Simulation summary

tetragonal BaMg2MnH8 in P42/mmc by hybrid DFT (HSE06) → sizes of the largest moments within atomic spheres (Mn) 0.78 μB
monoclinic Ag2HgSiSSe3 in Cm by HSE06+BSE → median energy of the optical transitions 4.189 eV
monoclinic PuVCl5 in P21/m by r²SCAN+U+rVV10 → largest spin moment within a sphere 4.68 μB
tetragonal Sr2Ir4SbAs3 in P-4m2 by DFT (r2SCAN) → resistivity times mean free path along worst axis 52.6 ×10⁻¹⁶ Ω m²
tetragonal YZnPO in P4/nmm by DFT (r2SCAN) → elastic constant (C11) 209 GPa, elastic constant (C12) 42.1 GPa, elastic constant (C13) 44.4 GPa, elastic constant (C33) 130 GPa, elastic constant (C44) 20.3 GPa, elastic constant (C66) 49.9 GPa
monoclinic LaCoC2 in Cc by HSE06 + SOC → undoped conductivity over relaxation time (best conducting, 300 K) 0.023 ×10¹⁸ per Ω m s, undoped conductivity over relaxation time (best conducting, 600 K) 1.1 ×10¹⁸ per Ω m s, undoped conductivity over relaxation time (best conducting, 900 K) 4.3 ×10¹⁸ per Ω m s, undoped conductivity over relaxation time (second, 300 K) 0.012 ×10¹⁸ per Ω m s, undoped conductivity over relaxation time (second, 600 K) 0.66 ×10¹⁸ per Ω m s, undoped conductivity over relaxation time (second, 900 K) 3.1 ×10¹⁸ per Ω m s
orthorhombic W2NiB2 in Immm, holes by HSE06 + SOC → Seebeck coefficient at 900 K (doping 1e+18 per cm³) 10 μV/K, Seebeck coefficient at 900 K (doping 1e+19 per cm³) 10 μV/K, Seebeck coefficient at 900 K (doping 1e+20 per cm³) 18 μV/K, Seebeck coefficient at 900 K (doping 1e+21 per cm³) 73 μV/K
tetragonal CoNiCu3Al5 in P4mm by PET-OMat-S (machine-learned potential) → elastic constant C44 96.39 GPa, Poisson's ratio (Hill average) 0.330
tetragonal Sr3SnTe4 in P4/mmm by r²SCAN + SOC (remark: The undoped crystal's own electrons and holes change the coefficient by 10 μV/K or more up to 10¹⁸ per cm³ at 900 K, and the second set's often at heavier doping and lower temperature too. Those values hang on the gap, and on giving electrons and holes the same relaxation time. r2SCAN usually makes a gap too narrow. HSE06 gives these bands a gap of 1.06 eV) → undoped Seebeck coefficient (a, 600 K) 36 μV/K, undoped Seebeck coefficient (a, 900 K) -13 μV/K, undoped Seebeck coefficient (c, 600 K) -812 μV/K
rhombohedral Cs4SmTb3Se8 in R-3m by hybrid DFT (HSE06) (remark: 4f levels left out) → calculated band gap 2.55 eV
InBN2 in C2/m by r²SCAN+rVV10 → density 5.833 g/cm³, mean distance to the nearest neighbour 1.620 Å, lattice constant a 12.24 Å, lattice constant b 2.783 Å, lattice constant c 5.585 Å, β of the conventional cell 113.1 °
hexagonal ScAlCO in P63mc by r²SCAN shifted to the HSE06 gap → refractive index at 589 nm (across c) 2.81, refractive index at 589 nm (along c) 2.51
monoclinic LiHSO4 in P21/c, electrons by r²SCAN + SOC → Seebeck coefficient at 600 K (doping 1e+18 per cm³) -519 μV/K, Seebeck coefficient at 600 K (doping 1e+19 per cm³) -323 μV/K, Seebeck coefficient at 600 K (doping 1e+20 per cm³) -143 μV/K
Sr3InGaSi2 in Imm2 by DFT (r2SCAN) → plasma frequency 2.43 eV, rms Fermi velocity 4.97 ×10⁵ m/s, resistivity times mean free path 42.5 ×10⁻¹⁶ Ω m², lowest plasma frequency 0.96 eV, highest plasma frequency 3.13 eV, resistivity times mean free path along best axis 24.1 ×10⁻¹⁶ Ω m²
Tb(OH)2Cl in P21/m by hybrid DFT (HSE06) (remark: 4f levels left out) → calculated least direct gap 6.22 eV
Cu2ZnSi0.333Ge0.667Te4 in I-42m, random alloy by hybrid DFT (HSE06) → calculated band gap with spin-orbit coupling 0.42 eV, calculated least direct gap 0.69 eV, calculated gap bowing 0.21 eV